At the r2SCAN+U level, a randomly mixed alloy of NiMnxRh1−xF6 (x = 0.75) (space group R-3) shows a formation enthalpy of -2.33 eV per atom.

At the r2SCAN shifted to the HSE06 gap level, AuIrS4 (space group P2/m) shows a long-wavelength refractive index of 3.51, a clamped-ion dielectric permittivity ε(∞) of 12.3, a real refractive index (589 nm) of 4.03, a long-wavelength birefringence of 0.713, a Δn at 589 nm of 1.577 and a direct optical absorption onset E_onset at 1 μm⁻¹ of 1.57 eV.

According to DFT-r2SCAN, Sc2Co5GaB2 (space group P4/mbm) (remark: metallic, and in good metals electrons carry most of the heat) has a ratio of bulk modulus to shear modulus of 1.59, a compressional wave velocity of 6.92 km s⁻¹, a shear sound velocity of 4.05 km s⁻¹, a mean sound speed of 4.49 km s⁻¹, a θ_Debye of 599 K and an amorphous limit of the lattice thermal conductivity of 1.7 W/m·K.

At the DFT-r2SCAN level, the Mössbauer signal from 121Sb nuclei in LiMo2SbO8 (space group C2/c) shows a chemical isomer shift of antimony with respect to InSb of -5.13 mm/s, a quadrupolar coupling constant at the Sb nucleus of 15.43 mm/s, a main component Vzz of the EFG tensor at Sb of -35.2 ×10²¹ V/m² and an EFG asymmetry (Sb) of 0.33.

According to DFT-HSE06, KAu(NO3)4 (space group P21/c) has a theoretical smallest direct gap of 3.90 eV, a theoretical Eg^SOC of 3.93 eV and a theoretical Eg^dir (with SOC) of 3.94 eV.

At the DFT-HSE06 level, ZrTi2AgN (space group P4/mmm) (uniaxially strained by +1% along [110]) shows a lowest optical-branch frequency at the BZ center (negative for an imaginary mode) of 118.7 cm-1.

At the r2SCAN + SOC level, Cs2Hg(CO3)2 (space group C2/m) shows a valence-band spin-splitting energy of 0.00 meV, a spin-splitting parameter α of the valence band of 0.00 eV Å, a SOC-induced conduction-band spin splitting of 0.00 meV and a spin-splitting coefficient αCB of 0.00 eV Å.

According to DFT-PBEsol, Nb2FeNi9 (space group P4/mmm) has a net spin moment of 0.35 μB per atom.

At the a dielectric-dependent hybrid + SOC level, the LaScxIn1−xO3 (x = 0.75)/SrZrxHf1−xO3 (x = 0.25) interface, strained to LaSc0.75In0.25O3 (001) shows a valence band lineup (first layer measured from the second layer) of 0.576 eV, a theoretical band gap of the first layer of 6.370 eV and a theoretical band gap of the second layer of 6.267 eV.

At the r2SCAN+rVV10 level, ZrMnP2S (space group P21/m) shows a largest site-resolved magnetic moment of 2.91 μ_B, a magnetization of 0.00 T, an absolute value of the spin polarization at EF of 0.00 % and an energy gain of the FM state over the most stable alternative spin configuration of -31 meV per magnetic atom.

According to r2SCAN+rVV10 shifted to the HSE06 gap, Tl3La3US8 (space group R-3m) has a theoretical absorption threshold measured from the band-gap energy of 0.17 eV, a direct optical absorption onset E_onset at 10 μm⁻¹ of 4.49 eV, a direct-transition absorption coefficient α(589 nm) of 0.00 per μm and a limiting efficiency of a 0.5-micrometre-thick solar cell based on the direct absorption spectrum of 4.3 %.

According to DFT-PBEsol, a Sb_{Te} center in Mg2SeTe (space group P4/mmm) (1/8 substitution) has a ΔE_sub of 2.01 eV.

According to PET-OMat-S (machine-learned potential), TiIr8 (space group I4/mmm) has a lowest optical-branch frequency at the BZ center (negative for an imaginary mode) of 92.19 cm-1.

At the DFT-r2SCAN level, Bi2Tc2O7 (space group Ima2) shows a net spin moment of 0.00 μB per atom.

According to DFT-r2SCAN, K2Ge(IO3)6 (space group R-3) has a heat capacity per unit mass at constant volume and 298 K of 0.436 J g⁻¹ K⁻¹.

According to DFT-r2SCAN, amorphous Ge47Sn14S24Te15 (remark: a learned potential made the glass) has a low-frequency dielectric constant of 30.1.